At the r²SCAN level, Cm2Ti2O5S2 (space group No. 139) shows an abs(C_Q) for S of 2.05 MHz and a highest ν_NQR(S) of 1.02 MHz.